First-principles data

Formula	Symmetry	Functional	Result
rhombohedral strontium carbonate (SrCO3)	R3m	BEEF-vdW	volume of the unit cell (hexagonal axes, Z = 3) 205.7 Å³; volume per atom 13.72 Å³
Mg2Pd3Au2	C2/m	r2SCAN	volume of the unit cell (Z = 2) 225.4 Å³